Calculated properties

r2SCAN, Reuss's bound at 300 K run on Fe9Co7 (Pm-3m) finished: bulk modulus in the Reuss approximation at T = 300 K from the r2SCAN meta-GGA = 196.4 GPa
r2SCAN run on trigonal ScRh3In2 (P-3m1) (remark: metallic, and in good metals electrons carry most of the heat) finished: Pugh's ratio B/G = 2.53, compressional wave velocity = 5.08 km s⁻¹, transverse elastic wave velocity vt = 2.58 km s⁻¹, mean sound velocity vm = 2.90 km s⁻¹, characteristic Debye temperature Θ = 340 K, minimum lattice contribution to the thermal conductivity = 0.88 W m-1 K-1
r2SCAN run on SrZrN2 (R-3m) finished: electron occupation of the 4d subshell per zirconium atom = 2.0, occupied Zr 4d band center relative to the valence band maximum = -2.58 eV, electron occupation of the 2p subshell per nitrogen atom = 4.4, occupied N 2p band center relative to the valence band maximum = -1.99 eV
PBEsol run on cubic Cs2MnCl6 (Fm-3m), (110) slab, 3.6 Å film finished: largest atomic spin magnetic moment = 2.782 μB
r2SCAN run on monoclinic ZnFeO4 (P2/c) finished: magnetic moment = 0.00 μB per atom
r2SCAN+rVV10 run on rhombohedral TlSrSeBr (R3m) finished: exfoliation energy = 20.1 meV Å⁻², per-atom exfoliation energy = 85 meV atom⁻¹, exfoliation energy without layer relaxation = 24.6 meV Å⁻², exfoliation energy for a more favorable stacking order = 21.0 meV Å⁻²
r2SCAN+rVV10 run on trigonal Cd3Te2S (P3m1) finished: phonon free energy Fph(50 K) = 21 meV atom⁻¹, phonon free energy Fph(100 K) = 13 meV atom⁻¹, phonon free energy Fph(200 K) = -16 meV atom⁻¹, phonon free energy Fph(298 K) = -57 meV atom⁻¹, phonon free energy Fph(600 K) = -225 meV atom⁻¹, phonon free energy Fph(1000 K) = -508 meV atom⁻¹
r2SCAN run on cubic AgTlVF6 (F-43m), -4.5% biaxial strain in the (111) plane finished: magnetic moment = 0.11 μB per atom
r2SCAN run on triclinic Pd2Ag5Au2 (P-1) finished: Pd 4d partial density of states at the Fermi level per eV per Pd atom = 0.29, Ag 4d partial density of states at the Fermi level per eV per Ag atom = 0.043, Au 5d partial density of states at the Fermi level per eV per Au atom = 0.077
r2SCAN+U run on monoclinic Co3OF5 (Pm) finished: mean Co Bader volume = 8.8 Å^3, mean O Bader volume = 13.2 Å^3, mean F Bader volume = 12.3 Å^3
LDA run on monoclinic ZnPb2SnS4 (C2/m) (remark: doubtful: it includes the strain energy of another functional's geometry) finished: E_f = -0.54 eV atom⁻¹
r2SCAN+rVV10 run on tetragonal Sr2IrSbN (P4/mmm) finished: electric field gradient Vzz at Sr = 3.04 ×10²¹ V/m², strontium electric field gradient (EFG) asymmetry parameter = 0.90, Sr quadrupolar coupling magnitude = 22.4 MHz, Sr NQR frequency ν_NQR (highest line) = 3.48 MHz, electric field gradient Vzz at Sb = 36.8 ×10²¹ V/m², antimony electric field gradient (EFG) asymmetry parameter = 0.00